compound	space group	theory	unit cell volume (Z = 2) [Å³]
CdMoO3(SeO3)	P21, monoclinic	r2SCAN+rVV10	243.0